Simulation summary

HSEsol+SOC run on Na2PbHgCl6 [R3, #146], uniaxial strain ∥ [1-100]: -0.75% finished: calculated band gap E_g = 3.15 eV
r²SCAN+rVV10 with HSE06 band edges run on PdAs2(111)/SrZn2As2(0001) contact (remark: this method failed a lab check: a barrier's change between two metals on one substrate) finished: n-type barrier height = 0.61 eV, p-type barrier height = 0.48 eV
r²SCAN with HSE06 band edges run on Li2Pt(IO3)6 [P3, #143], native O interstitial (O_{i}), chemical potential limit: equilibrium with host decomposition phases finished: formation energy in the +2 charge state with the Fermi level at the valence band maximum = -0.76 eV, formation energy in the +1 charge state with the Fermi level at the valence band maximum = 0.57 eV, formation energy in the 0 charge state with the Fermi level at the valence band maximum = 1.60 eV, formation energy in the -1 charge state with the Fermi level at the valence band maximum = 4.40 eV, formation energy in the -2 charge state with the Fermi level at the valence band maximum = 6.30 eV
r2SCAN run on MnInAlS4 [Imma, #74] finished: calculated smallest direct gap = 0.48 eV
PBEsol run on Rb2PdF3Br [Amm2, #38] finished: softest optical mode frequency at q = 0 (negative if unstable) = 48.81 cm^-1, average ε_∞ = 2.805, n_avg (long-wavelength limit, mean over directions) = 1.675
PET-OMat-S (machine-learned potential) run on NbMo2Pt2Ge6 [Cm, #8] finished: E_f = -0.11 eV/atom
HSE06 run on NaSbTeO6 [P-31c, #163] finished: calculated band gap E_g = 4.41 eV
r2SCAN run on Na2TlRhO4 [P2/m] finished: E_hull = 27 meV per atom, cohesive energy per atom = 3.88 eV/atom, density = 7.15 g/cm³, ΔH_f (incl. SOC) = -1.245 eV/atom
r²SCAN+rVV10 with HSE06 band edges run on TiO2(101) [I4_1/amd]/cubic GeTe(110) finished: barrier height for holes going from TiO2 to GeTe = -3.53 eV, barrier height for electrons going from GeTe to TiO2 = -0.22 eV
r2SCAN run on ordered CdSe0.75S0.25 [Pmn2_1, #31], (1 2 0) slab finished: surface energy = 0.35 J/m^2
PET-OMAD-S (machine-learned potential) run on ScTaO4 [C2/c] finished: direction-averaged lattice contribution to the thermal conductivity at 300 K = 3.571 W m-1 K-1, average lattice thermal conductivity of the isotopically pure crystal at 300 K = 3.572 W m-1 K-1
r2SCAN run on MoPt14Zn [P4/mmm, #123] finished: CIELAB lightness L* = 89, CIELAB a* = 0.00, CIELAB b* = 2, chroma in the CIE L*a*b* colour space = 2
optB86b-vdW run on HfMo2O8 [C2/m, #12] finished: exfoliation energy (E_exf) = 30.3 meV/Å^2
r2SCAN run on Pd4Cu5 [I4/mmm, #139] finished: E_f = -0.08 eV/atom
r²SCAN with spin–orbit coupling run on C16H15N2O3P [P-1] finished: valence-band spin splitting Δ_v = 0.00 meV, valence-band linear Rashba/Dresselhaus spin-splitting coefficient = 0.00 eV Å, conduction band spin-splitting energy = 0.00 meV, SOC-induced spin-splitting parameter α (conduction band) = 0.00 eV Å
r2SCAN run on Sc2MnPd [P4/mmm, #123] finished: absolute value of the nuclear quadrupole coupling constant of manganese = 19.1 MHz, highest-frequency Mn NQR line = 5.73 MHz, palladium electric field gradient (V_zz) = -6.66 ×10²¹ V/m², EFG asymmetry (Pd) = 0.00, absolute value of the nuclear quadrupole coupling constant of palladium = 106 MHz, highest-frequency Pd NQR line = 31.9 MHz
r2SCAN run on AgZrTeO6 [C2/c] finished: electron density-of-states effective mass = 3.7 m0, effective conduction band density of states (300 K) = 1.8e+20 per cm³, energy of the next same-spin conduction band above the lowest conduction band = 0.04 eV, hole effective mass m_h* = 2.7 m0, valence band DOS mass = 4.3 m0, effective density of states for holes at T = 300 K = 2.3e+20 per cm³
r²SCAN with HSE06 band edges run on YCuTeS [P2_1/c, #14], Te vacancy (V_{Te}), optimal growth conditions for forming the defect (remark: further charges may be stable) finished: formation energy for E_F in the middle of the band gap = 2.02 eV
r2SCAN run on α-PbO2-type ZnF2, (0 0 1) slab, F termination above Zn finished: energy of filled surface states above the top of the valence band = 0.52 eV, directionally averaged tensile surface stress = 1.1 N/m
r²SCAN with HSE06 band edges run on DyMoO4Cl [C2/m, #12], O vacancy (V_{O}), Wyckoff 4i, at 0.46 0 0.2 in direct coordinates (remark: further charges may be stable) finished: emission FWHM at 300 K for hole capture in charge state +1 = 0.72 eV
r²SCAN with spin–orbit coupling run on ordered ZnGeAs0.5P1.5 [C2, #5], CB electrons finished: (S²σ/τ)_max at T = 300 K subject to abs(S) ≥ 100 μV/K = 21 ×10¹⁰ W/(m K² s)
r2SCAN run on LaIrSe3 [Pnma, #62] finished: lanthanum electric field gradient (V_zz) = 2.89 ×10²¹ V/m², EFG asymmetry (La) = 0.71, absolute value of the nuclear quadrupole coupling constant of lanthanum = 14.4 MHz, highest-frequency La NQR line = 2.92 MHz
r²SCAN with HSE06 band edges run on ZnBeSi2N4 [I-4, #82], N-site O (O_{N}) (remark: further charges may be stable) finished: (+/−) level relative to the valence band maximum = 4.70 eV, (+/−) level's depth below the conduction band minimum = 0.09 eV
r²SCAN+rVV10 run on VN(100) on a Bi2Te2S(0001) substrate finished: shortest nearest-neighbor distance across the interface = 3.14 Å
r2SCAN run on BaBi7Ti6O24 [P1] finished: barium electric field gradient (V_zz) = -2.09 ×10²¹ V/m², EFG asymmetry (Ba) = 0.92, absolute value of the nuclear quadrupole coupling constant of barium = 11.9 MHz, highest-frequency Ba NQR line = 6.75 MHz
r2SCAN run on YFe5B2 [Immm, #71] finished: maximum ρλ over the transport axes = 16.1 ×10⁻¹⁶ Ω m², charge-current spin polarization P_j = 34 %
r2SCAN run on K3Na4Mn12Ga4As12Te4 [P-3m1], (01-12) surface finished: surface energy = 0.46 J/m^2
HSE06 with spin–orbit coupling run on C12H8FeN10 [C2/m, #12], CB electrons (remark: The electrons are so heavy that they may hop rather than move in bands, which the calculation assumes) finished: 600 K Seebeck coefficient when doped to 1e+18 carriers per cubic centimeter = -746 μV/K, 600 K Seebeck coefficient when doped to 1e+19 carriers per cubic centimeter = -548 μV/K, 600 K Seebeck coefficient when doped to 1e+20 carriers per cubic centimeter = -349 μV/K, 600 K Seebeck coefficient when doped to 1e+21 carriers per cubic centimeter = -146 μV/K
r²SCAN with HSE06's shift run on non-crystalline Si-B-O (cation ratio Si:B = 62:38) (remark: a learned potential made the glass) finished: calculated Tauc optical gap = 8.314 eV, refractive index n at λ = 633 nm = 1.464
r2SCAN run on CaTe2O5 [P2_1/c, #14], (0 1 0) slab, O (out of TeO) termination above Ca, Te, Te (out of TeO) and O finished: surface energy = 0.48 J/m^2
PBEsol on HSE06 bands with spin–orbit coupling run on wurtzite AlN [P6_3mc, #186], uniaxial strain ∥ [0001]: +2% finished: spherically averaged electron mobility μ_n (300 K) = 990.0 cm2/V·s, electron mobility along the stress direction at 300 K = 849.7 cm2/V·s, mean transverse electron mobility (⊥ to the loading axis, 300 K) = 1060 cm2/V·s, isotropically averaged hole mobility (T = 300 K) = 25.05 cm2/V·s, hole mobility parallel to the applied stress at 300 K = 41.67 cm2/V·s, mean hole mobility transverse to the applied stress at 300 K = 16.75 cm2/V·s [experiment: unstrained AlN (P63mc): electron mobility 426 cm²/(V s), hole mobility 14 cm²/(V s) (298 K)]
r²SCAN+U+rVV10 run on TlCuMnCl6 [C2, #5] finished: total magnetic moment per atom = 0.56 μB/atom